According to HSE06, CoPtZrSi2 (F222) has a volume of the conventional unit cell of 863.8 Å³ and a number of formula units Z of 12.